Crystal	Space group	Case	Functional	Remark	Result
Sc<sub>2</sub>SeS	R-3m, rhombohedral	-	r²SCAN	-	luminous transmittance of a 10 nm thick film 60 %; spectral extent of optical hyperbolicity 0.59 eV; average interband contribution to Im(ε) in the 800–2500 nm range 17
cubic antiperovskite Ca<sub>3</sub>GeO	-	V<sub>Ge</sub> defect	HSE06	further charges may be stable	charge-state transition level (2+/+) referenced to the VBM 0.49 eV; charge-state transition level (2+/+) under the CBM 0.00 eV; charge-state transition level (+/0) referenced to the VBM 0.49 eV; charge-state transition level (+/0) under the CBM 0.00 eV
MgTi<sub>2</sub>O<sub>4</sub>	R3m, rhombohedral	-	r2SCAN, with independent particles	-	optical constant k of the film at 248 nm 0.27; real part of the film's complex refractive index at 248 nm 2.37
Ga contact on InAlAs<sub>2</sub>(110)	-	-	r2SCAN with HSE06 band edges	this method failed a lab check: a barrier's change between two contacts on one III–V crystal; this method failed a lab check: a barrier's change between two nitrides or other such compounds on Si or Ge	n-SBH 0.70 eV; p-SBH 0.66 eV
La<sub>2</sub>CoPdO<sub>6</sub>	R-3, rhombohedral	-	r2SCAN+U	-	atomic volume 12.3 Å³/atom
BaSrHf2O6	I-42m	holes	r2SCAN + SOC	-	thermopower S with 1e+18 carriers/cm³ at 900 K 866 μV/K; thermopower S with 1e+19 carriers/cm³ at 900 K 668 μV/K; thermopower S with 1e+20 carriers/cm³ at 900 K 469 μV/K; thermopower S with 1e+21 carriers/cm³ at 900 K 272 μV/K
Sr<sub>2</sub>PtInGaAs<sub>3</sub>(10-12)	P3m1, trigonal	-	r²SCAN	-	surface energy per unit area 0.78 J/m²
B2 ZrZn	-	-	HSE06 + SOC	-	intrinsic carrier density at 300 K 3.3e+20 per cm³; intrinsic carrier density at 600 K 4.1e+20 per cm³; intrinsic carrier density at 900 K 5.8e+20 per cm³